Formula & Space group & Case & Theory & Remark & Result \\
\hline
Pd$_5$As$_3$ & P2$_1$/m, #11 & - & r2SCAN+rVV10 & - & density 9.82 g/cm³; energy above competing phases 41 meV/atom; cohesive energy 4.27 eV/atom; states at Fermi level 0.38 per eV per atom \\
Cs$_2$KCrF$_6$ & Fm$\bar{3}$m, #225 & T/K = 300 & r2SCAN+U & - & lattice thermal conductivity 1.3 W/(m K); isotopically pure lattice thermal conductivity 1.3 W/(m K); lattice thermal conductivity in 100 nm grains 1.0 W/(m K); lattice thermal diffusivity 0.62 mm²/s; isochoric heat capacity 2.02 MJ/(m³ K); heat capacity weighted anharmonic linewidth percent of frequency 6.8 \\
delafossite CuInO2 & R-3m & - & hybrid DFT (HSE06) & - & calculated least direct gap 2.64 eV \\
CsMgAgS$_2$ & Cmme, #67 & - & HISS+SOC & - & calculated band gap 3.75 eV \\
Ba$_2$Ir$_3$AgSn$_4$ & P$\bar{4}$m2, #115 & - & DFT (r2SCAN) & - & nearest neighbours (Ir–Sn) 2.66 Å; nearest neighbours (Ag–Sn) 2.74 Å; nearest neighbours (Ba–Ir) 3.56 Å \\
YBO$_2$Se & Cmc2$_1$, #36 & chromium replacing yttrium (Cr$_\text{Y}$) & r2SCAN with HSE06 band edges & further charges may be stable & emission width at 300 K (hole capture at charge -1) 0.48 eV \\
Mg$_5$ZnIn$_2$ & I4/mmm, #139 & - & DFT (r2SCAN) & - & interband ε2 (3 eV) 4.6; interband ε2 (5 eV) 0.94 \\
Zr$_2$Ni$_2$Sn & P4/mbm, #127 & - & DFT (r2SCAN) & - & electrons per atom (filled shells, Sn 5p) 3.0; band centre from the Fermi level (filled shells, Sn 5p) -3.46 eV \\
Cr$_3$RhIr$_4$ & I4/mmm, #139 & - & DFT (r2SCAN) & - & states at Fermi level with spin-orbit coupling 0.73 per eV per atom; cohesive energy with spin-orbit coupling 5.40 eV/atom \\
BaSrS$_2$ & R$\bar{3}$m, #166 & - & r2SCAN+rVV10 & - & energy of formation -2.46 eV/atom \\
NaBa$_3$Y$_3$Si$_6$O$_{20}$ & Ama2, #40 & - & DFT (r2SCAN) & - & nearest neighbours (Si–O) 1.58 Å; nearest neighbours (Y–O) 2.24 Å; nearest neighbours (Na–O) 2.35 Å; nearest neighbours (Ba–O) 2.63 Å \\
Th$_2$ZnGa$_3$ & Fmmm, #69 & - & r2SCAN+rVV10 & - & energy of formation -0.67 eV/atom \\
PbGa$_4$O$_7$ & Pmn2$_1$, #31 & - & DFT (r2SCAN) & - & net moment 0.00 μB/atom \\
fresnoite-type Rb$_2$V$_3$O$_8$ & - & T/K = 300 & r2SCAN+U & - & lattice thermal conductivity within one 100 nm grain (a) 1.2 W/(m K); lattice thermal conductivity within one 100 nm grain (b) 1.2 W/(m K); lattice thermal conductivity within one 100 nm grain (c) 0.39 W/(m K) \\
K3ReClF6 & P4/mbm & - & DFT (r2SCAN) & - & quadrupole coupling size (Cl) 1.81 MHz; highest NQR line (Cl) 0.903 MHz \\
MnFeF$_6$ & P1, #1 & - & r2SCAN+U & - & density 3.68 g/cm³; energy above competing phases 9 meV/atom \\